Computed values

compound; symmetry; theory; result
SrGe(PO4)2; C2/m; r2SCAN; "unsigned quadrupole coupling constant (QCC) of Ge 18.1 MHz; highest NQR transition frequency for Ge 2.98 MHz; main component V_zz of the EFG tensor at P -3.01 ×10²¹ V/m²; EFG asymmetry parameter η at the P site 0.01"
Sr2ZnGe2O7 melilite; -; r2SCAN; "unsigned quadrupole coupling constant (QCC) of Zn 6.20 MHz; highest NQR transition frequency for Zn 1.86 MHz; main component V_zz of the EFG tensor at Ge 9.28 ×10²¹ V/m²; EFG asymmetry parameter η at the Ge site 0.81; unsigned quadrupole coupling constant (QCC) of Ge 44.0 MHz; highest NQR transition frequency for Ge 6.93 MHz"
LiGe; I4_1/a; r2SCAN; "unsigned quadrupole coupling constant (QCC) of Ge 48.8 MHz; highest NQR transition frequency for Ge 8.12 MHz"
BaMnF5; C2/c; r²SCAN+U; "unsigned quadrupole coupling constant (QCC) of Mn 18.9 MHz; highest NQR transition frequency for Mn 5.08 MHz"